formula & symmetry & functional & remark & energy of mixing from Na3AlAs2 and Na3AlP2 in the Ibam structure [meV/atom] \\
\hline
monoclinic Na₃AlAsP & C2/m, monoclinic & HSEsol & doubtful: it includes the strain energy of another functional's geometry & 1.305 \\